According to r2SCAN + spin-orbit coupling, hole transport in BT2 (BaTi2O5) (Pnma, #62) (remark: The holes are so heavy that they may hop rather than move in bands, which the calculation assumes) has a thermoelectric power at 900 K and a carrier density of 1e+18 cm⁻³ of 840 μV K⁻¹, a thermoelectric power at 900 K and a carrier density of 1e+19 cm⁻³ of 642 μV K⁻¹, a thermoelectric power at 900 K and a carrier density of 1e+20 cm⁻³ of 443 μV K⁻¹ and a thermoelectric power at 900 K and a carrier density of 1e+21 cm⁻³ of 244 μV K⁻¹.

According to r²SCAN, Mg11Rh4In9 (Cmmm) has a DOS at the Fermi level of 0.38 per eV per atom.

At the HSE06 + spin-orbit coupling level, PbS3 (P21/m) shows an undoped thermopower at room temperature with ∇T along the direction of best electrical conduction of 68 μV K⁻¹, an undoped thermopower at 600 K with ∇T along the direction of best electrical conduction of 49 μV K⁻¹, an undoped thermopower at 900 K with ∇T along the direction of best electrical conduction of 41 μV K⁻¹, a S (undoped, second-best conducting axis, 300 K) of -339 μV K⁻¹, a S (undoped, second-best conducting axis, 600 K) of -202 μV K⁻¹ and a S (undoped, second-best conducting axis, 900 K) of -145 μV K⁻¹.

According to r²SCAN, dilithium peroxide (Li2O2) (P-62m, #189) has an ε(0) of 8.